Simulation summary

r2SCAN+U run on SrCo₂V₂O₈ (I4₁/acd) finished: net moment per formula unit = 0.00 μB
LDA run on Ni₃Pt₄Cu (P4/mmm) (remark: another spin order may be lower) finished: net magnetic moment = 2.44 μB/formula unit
r2SCAN+U run on Cs₃Fe₂F₉ (P6₃/mmc) (remark: the magnetic order is undecided) finished: magnetic moment = 0.00 μB per formula unit
TASK run on Mn₂As₂O₇ (C2/m) (remark: not the ground state) finished: total spin moment per formula unit = 10.00 μB